Computed values

Within r2SCAN+SOC, C₅H₅NCl₂ in No. 11 is found to have a SOC-induced valence-band spin splitting of 0.00 meV, a spin-splitting parameter α of the valence band of 0.00 eV Å, a magnitude of the conduction-band spin splitting of 0.00 meV and a conduction band spin splitting parameter α_c of 0.00 eV Å.